DFT results

Within r²SCAN, Ho2ZnS4 (space group Pnma) (evaluated at temperature T = 300 K) is found to have a cubic anharmonic force as a percentage of the harmonic force at classical thermal displacements of 20, a percentage contribution of four-phonon processes to the scattering of heat-carrying phonons of 8 and a wave-like tunneling share of κL in percent of 4.
Within r²SCAN, Pd2B (space group Pnnm) (evaluated at temperature T = 300 K) is found to have a cubic anharmonic force as a percentage of the harmonic force at classical thermal displacements of 20, a percentage contribution of four-phonon processes to the scattering of heat-carrying phonons of 11 and a wave-like tunneling share of κL in percent of 4.